Calculated properties

[r2SCAN+rVV10] cubic Fe(100)/B2 TbMg(100): work of separation = 2.56 J/m², shortest distance across = 2.51 Å, contact potential = 0.938 eV
[the study of adsorption in BEEF-vdW (on RPBE's structures)] hexagonal HfTaB4 (P6/mmm), (10-12) surface plane: spread of the adsorption energy of H over BEEF-vdW's ensemble = 0.07 eV
[r2SCAN+rVV10] tetragonal germanium(IV) sulfide (GeS2) (P42/nmc): hole mass (in the ab plane) = 0.72 m_e
[HSE06 hybrid DFT] Cs4Au2HBr (P2/m): calculated band gap = 2.87 eV
[HSE06+D3(BJ)] triclinic Pb4H6Cl10Si4 (P-1): calculated smallest direct gap = 2.991 eV
[r2SCAN+rVV10] monoclinic Ba2InPbP (P21/m): field gradient Vzz (P) = 5.13 ×10²¹ V/m², field gradient's asymmetry (P) = 0.59
[HSE06 hybrid DFT] CsSmO2 (P63/mmc): electronic permittivity = 3.70, refractive index = 1.92, birefringence = 0.061, reflectance below the gap = 0.100, electronic polarisability = 8.83 Å³ per formula unit
[r2SCAN meta-GGA] trigonal RbK3Cd2H8 (P-3m1): nearest neighbours (Cd–H) = 1.79 Å, nearest neighbours (K–H) = 2.46 Å, nearest neighbours (Rb–H) = 2.75 Å
[r2SCAN+rVV10] tetragonal Fr4Ca3Br10 (I4/mmm): electron density of states mass = 0.38 m_e, effective density of conduction states at 300 K = 5.9e+18 per cm³, distance to the next conduction band = 0.38 eV, hole mass = 4.2 m_e, hole density of states mass = 8.7 m_e, effective density of valence states at 300 K = 6.4e+20 per cm³
[r2SCAN+rVV10] Rb2SiSe3 (C2/m): electron mass (at 19° from [101]) = 0.66 m_e, electron mass (along b) = 0.72 m_e, electron mass (at 3° from [10−1]) = 2.6 m_e
[r2SCAN with spin–orbit coupling] Ca3SnTe4 (P4/mmm): valence spin splitting = 0.00 meV, valence spin splitting coefficient α = 0.00 eV Å, conduction spin splitting = 0.00 meV, conduction spin splitting coefficient α = 0.00 eV Å
[r2SCAN meta-GGA] hexagonal Pd2Ge (P-62m): formation energy = -0.52 eV/atom
[HSE06 hybrid DFT] diamond cubic Si (Fd-3m), Bi on Si's site next to Zn on Si's site (remark: shallow levels aren't counted): highest stable charge = 0 e, lowest stable charge = -1 e
[r2SCAN meta-GGA] ZnPt3O6 (Cmmm), (110) surface, ending in half a plane of ZnPt over 2 O: outer atoms move out from slab middle (Pt) = -0.58 Å, outer atoms move out from slab middle (Zn) = -0.51 Å
[r2SCAN meta-GGA] tetragonal CsK2PaF8 (I-4m2): energy above hull = 27 meV/atom, cohesive energy = 4.95 eV/atom, density = 4.32 g/cm³, formation energy with spin-orbit coupling = -3.640 eV/atom
[rVV10] orthorhombic YScIn2N4 (Cmmm): density of states within about 0.2 eV of the Fermi level = 0.032 states/eV per atom